Computed values

* amorphous Ge43S40Te17: r2SCAN+rVV10 (remark: a learned potential made the glass; its conductivities tend to be high) Cahill-Pohl minimum thermal conductivity at 300 K 0.37 W/mK, Cahill–Pohl κ_min in the high-temperature limit 0.37 W/mK, longitudinal sound velocity 2.85 km s⁻¹, transverse sound velocity 1.61 km s⁻¹
* Hf0.65Ti0.19La0.16O1.92 glass: r2SCAN+rVV10 (remark: a learned potential made the glass) Cahill-Pohl minimum thermal conductivity at 300 K 0.89 W/mK, Cahill–Pohl κ_min in the high-temperature limit 0.98 W/mK, longitudinal sound velocity 4.75 km s⁻¹, transverse sound velocity 2.47 km s⁻¹
* Ge0.43Se0.33Si0.24 glass: r2SCAN+rVV10 (remark: a learned potential made the glass; its conductivities tend to be high) Cahill-Pohl minimum thermal conductivity at 300 K 0.53 W/mK, Cahill–Pohl κ_min in the high-temperature limit 0.56 W/mK, longitudinal sound velocity 3.91 km s⁻¹, transverse sound velocity 2.28 km s⁻¹
* In0.67Sn0.18Zn0.09Al0.06O1.55 glass: r2SCAN+rVV10 (remark: a learned potential made the glass) Cahill-Pohl minimum thermal conductivity at 300 K 0.94 W/mK, Cahill–Pohl κ_min in the high-temperature limit 1.1 W/mK, longitudinal sound velocity 5.15 km s⁻¹, transverse sound velocity 2.62 km s⁻¹